Computed values

Formula  Space group  Theory  Result
Co3(C2O4)(SeO3)2  C2/m  r²SCAN+U  volume of the unit cell 418.2 Å³; number of atoms in the cell 34
Cs₂U₂O₇  C2/m, no. 12  r²SCAN+D3(BJ)  volume of the conventional unit cell (Z = 2) 430.9 Å³
Ba2IrH5  I4mm  DFT (r2SCAN)  volume of the conventional unit cell 262.1 Å³; number of atoms in the cell 16
Sr2Ag3GaSn4  P-4m2  DFT (r2SCAN)  unit cell volume (Z = 1) 253.9 Å³; volume per atom 25.39 Å³
CrFeRh4Ge2  R-3m  PET-OMat-S (machine-learned potential)  cell volume V (hexagonal axes) 334.9 Å³; number of atoms in the cell 24
SrZnC₂N₄  Cmcm, no. 63  SevenNet-0 (machine-learned potential)  unit cell volume (32 atoms) 478.4 Å³
WNi₆Cu  P4/mmm, no. 123  DFT (r2SCAN)  unit cell volume (Z = 1) 88.96 Å³
Sr₂MnTaO₆  Fm-3m, no. 225  LDA+U  unit-cell volume (40 atoms) 484.3 Å³